DFT results

Q: What does DFT-r2SCAN give for ThRu2SiC (Cmcm)?
A: The Ru–C nearest-neighbor distance is 1.88 Å, the Ru–Si nearest-neighbor distance is 2.51 Å and the Th–C nearest-neighbor distance is 2.74 Å.

Task: estimate the DFT-r2SCAN result for Zr5TaFe4 (P4/mmm).
Answer: Zr–Fe nearest-neighbor distance 2.75 Å and Zr–Ta nearest-neighbor distance 3.02 Å

Q: What does DFT-r2SCAN give for AgNbF6 (R-3)?
A: The Nb–F nearest-neighbor distance is 1.91 Å and the Ag–F nearest-neighbor distance is 2.44 Å.

Q: What does r2SCAN+U give for AlWO4 (Cmmm)?
A: The Al–O nearest-neighbor distance is 1.88 Å and the W–O nearest-neighbor distance is 1.91 Å.

Task: estimate the r2SCAN+rVV10 result for Sn4BiSbTe2 (P2/m).
Answer: Sn–Sb nearest-neighbor distance 3.06 Å, Sn–Bi nearest-neighbor distance 3.09 Å and Sn–Te nearest-neighbor distance 3.13 Å

Task: estimate the DFT-r2SCAN result for TaPd2Cu (I4/mmm).
Answer: smallest palladium–palladium separation d_min 2.73 Å and Ta–Cu nearest-neighbor distance 2.73 Å

Task: estimate the DFT-r2SCAN result for Sc4RhAg2In (R-3m).
Answer: Sc–Rh nearest-neighbor distance 2.68 Å, Sc–Ag nearest-neighbor distance 2.84 Å and Sc–In nearest-neighbor distance 3.04 Å

Task: estimate the DFT-r2SCAN result for Ba2Mg6Ge3 (P-62m).
Answer: Mg–Ge nearest-neighbor distance 2.70 Å and Ba–Mg nearest-neighbor distance 3.52 Å

Task: estimate the DFT-r2SCAN result for La2CrB10 (Pbam).
Answer: smallest boron–boron separation d_min 1.71 Å, Cr–B nearest-neighbor distance 2.22 Å and La–B nearest-neighbor distance 2.95 Å

Task: estimate the DFT-r2SCAN result for TiNiPtAl (F-43m).
Answer: Ni–Al nearest-neighbor distance 2.62 Å, Ti–Ni nearest-neighbor distance 2.62 Å and Ti–Pt nearest-neighbor distance 2.62 Å

Q: What does DFT-r2SCAN give for MgPd9Ga2 (P4/mmm)?
A: The Pd–Ga nearest-neighbor distance is 2.73 Å, the smallest palladium–palladium separation d_min is 2.73 Å and the Mg–Pd nearest-neighbor distance is 2.76 Å.

Q: What does DFT-r2SCAN give for CeCu6O8Br (Fm-3m)?
A: The Cu–O nearest-neighbor distance is 1.93 Å, the Ce–O nearest-neighbor distance is 2.33 Å and the Cu–Br nearest-neighbor distance is 3.28 Å.

Q: What does DFT-r2SCAN give for Pd3PtAs8 (R-3)?
A: The smallest arsenic–arsenic separation d_min is 2.42 Å, the Pd–As nearest-neighbor distance is 2.51 Å and the Pt–As nearest-neighbor distance is 2.51 Å.

Task: estimate the DFT-r2SCAN result for Sr2Pd3Ga4Ge (P-4m2).
Answer: Pd–Ga nearest-neighbor distance 2.54 Å, Ga–Ge nearest-neighbor distance 2.61 Å and Sr–Ga nearest-neighbor distance 3.31 Å

Task: estimate the DFT-r2SCAN result for Sc4Rh2Pd3 (P-3m1).
Answer: Sc–Rh nearest-neighbor distance 2.74 Å and Sc–Pd nearest-neighbor distance 2.75 Å

Task: estimate the r2SCAN+rVV10 result for Y4SnS2 (Cmcm).
Answer: Y–S nearest-neighbor distance 2.67 Å and Y–Sn nearest-neighbor distance 3.03 Å

Q: What does DFT-r2SCAN give for LaCo2 (P6/mmm)?
A: The smallest cobalt–cobalt separation d_min is 2.29 Å and the La–Co nearest-neighbor distance is 3.16 Å.

Q: What does DFT-r2SCAN give for Y2Zn2Si3 (Cmcm)?
A: The smallest silicon–silicon separation d_min is 2.35 Å, the Zn–Si nearest-neighbor distance is 2.40 Å and the Y–Si nearest-neighbor distance is 2.98 Å.

Q: What does DFT-r2SCAN give for SrPt2O4 (P-1)?
A: The Pt–O nearest-neighbor distance is 1.97 Å and the Sr–O nearest-neighbor distance is 2.49 Å.

Task: estimate the DFT-r2SCAN result for SrCa2Pd (Cmcm).
Answer: Ca–Pd nearest-neighbor distance 3.02 Å and Sr–Pd nearest-neighbor distance 3.14 Å

Q: What does DFT-r2SCAN give for La5Ir3 (P4/ncc)?
A: The La–Ir nearest-neighbor distance is 2.90 Å.

Q: What does DFT-r2SCAN give for Pd5Cu2Ga (Pbam)?
A: The Pd–Ga nearest-neighbor distance is 2.51 Å and the Pd–Cu nearest-neighbor distance is 2.60 Å.

Q: What does r2SCAN+rVV10 give for BaCaMgBi2 (Cmc21)?
A: The Mg–Bi nearest-neighbor distance is 2.90 Å, the Ca–Bi nearest-neighbor distance is 3.24 Å and the Ba–Bi nearest-neighbor distance is 3.55 Å.

Q: What does r2SCAN+rVV10 give for K2AuSbBr6 (P1)?
A: The Au–Br nearest-neighbor distance is 2.41 Å, the Sb–Br nearest-neighbor distance is 2.65 Å and the K–Br nearest-neighbor distance is 3.25 Å.

Q: What does r2SCAN+rVV10 give for Mn3Cr3Te8 (R-3m)?
A: The Mn–Te nearest-neighbor distance is 2.68 Å and the Cr–Te nearest-neighbor distance is 2.76 Å.

Task: estimate the DFT-r2SCAN result for La2Pd3Zn4Sn (P-4m2).
Answer: Pd–Zn nearest-neighbor distance 2.52 Å, Zn–Sn nearest-neighbor distance 2.66 Å and La–Zn nearest-neighbor distance 3.26 Å

Task: estimate the r2SCAN+rVV10 result for Ca2LaYSe4 (P2/m).
Answer: Ca–Se nearest-neighbor distance 2.89 Å, Y–Se nearest-neighbor distance 2.93 Å and La–Se nearest-neighbor distance 3.01 Å

Task: estimate the r2SCAN+rVV10 result for C6H8GdNO9S (P-1).
Answer: H–O nearest-neighbor distance 0.98 Å, N–H nearest-neighbor distance 1.03 Å, H–C nearest-neighbor distance 1.08 Å, C–O nearest-neighbor distance 1.26 Å, smallest carbon–carbon separation d_min 1.37 Å and O–S nearest-neighbor distance 1.47 Å

Task: estimate the DFT-r2SCAN result for Ac2HfO2N2 (I4/mmm).
Answer: Hf–N nearest-neighbor distance 2.13 Å, Hf–O nearest-neighbor distance 2.19 Å and Ac–O nearest-neighbor distance 2.47 Å

Task: estimate the r2SCAN+rVV10 result for C8H6O2 (P2_1/c).
Answer: C–H nearest-neighbor distance 1.08 Å, C–O nearest-neighbor distance 1.22 Å and smallest carbon–carbon separation d_min 1.38 Å

Task: estimate the DFT-r2SCAN result for FeBe4Si (F-43m).
Answer: smallest beryllium–beryllium separation d_min 2.04 Å, Be–Si nearest-neighbor distance 2.41 Å and Fe–Be nearest-neighbor distance 2.41 Å

Task: estimate the r2SCAN+rVV10 result for C14H14O2S2 (P-1).
Answer: C–H nearest-neighbor distance 1.08 Å, smallest carbon–carbon separation d_min 1.37 Å, C–O nearest-neighbor distance 1.37 Å and C–S nearest-neighbor distance 1.74 Å